Simulation summary

Within r2SCAN, a small electron polaron in BaLa2ZnS5 (I4/mcm, no. 140) (remark: no self-trapped carrier was found) is found to have a self-trapping energy of 0.00 eV.
Within r2SCAN+rVV10, a small hole polaron in C8H8O2 (P21/c, no. 14) is found to have a self-trapping energy of 0.26 eV, a height of the level above the top of the valence band of 1.16 eV, a strain energy of the distorted lattice of 0.90 eV and a migration barrier of 0.23 eV.
Within r2SCAN+rVV10, a small hole polaron in rock-salt RbH is found to have a self-trapping energy of 0.61 eV, a height of the level above the top of the valence band of 3.41 eV and a strain energy of the distorted lattice of 2.80 eV.
Within r2SCAN, a small electron polaron in ordered AgAlSe0.5S1.5 (C2, no. 5) (remark: no self-trapped carrier was found) is found to have a self-trapping energy of 0.00 eV.
A self-trapped hole in Sr4CaO5 (I4/m) was studied in r2SCAN, where its self-trapping energy equals 0.42 eV, its height of the level above the top of the valence band equals 1.40 eV and its strain energy of the distorted lattice equals 0.98 eV.
A small electron polaron in Zr2Pt2GaBi (I-42d, no. 122) was studied in r2SCAN (remark: no self-trapped carrier was found), where its self-trapping energy equals 0.00 eV.
A small electron polaron in KSi2P3 (C2/c, no. 15) was studied in r2SCAN (remark: no self-trapped carrier was found), where its self-trapping energy equals 0.00 eV.
A small electron polaron in CdPtGeO5 (C2/c, no. 15) was studied in r2SCAN, where its self-trapping energy equals 0.24 eV, its E_c − E_t equals 1.11 eV, its strain energy of the distorted lattice equals 0.87 eV and its migration barrier equals 0.24 eV.